Calculated properties

With HSE06 hybrid DFT, we obtain for p-type carriers in NaCl-type erbium antimonide a highest power factor over relaxation time (300 K) of 0.18 ×10¹⁰ W/(m K² s), a highest power factor over relaxation time (600 K) of 0.80 ×10¹⁰ W/(m K² s) and a highest power factor over relaxation time (900 K) of 1.7 ×10¹⁰ W/(m K² s).

Calculations on orthorhombic TlVO(SO4)2 [No. 19] with r2SCAN meta-GGA yield a mean electron effective mass of 2.70 electron masses.